Computed values

CaCuBi (Pnma) was studied in PBEsol+D3 (remark: doubtful: it includes the strain energy of another functional's geometry), where its energy relative to the P63/mmc structure equals -5.32 meV/atom.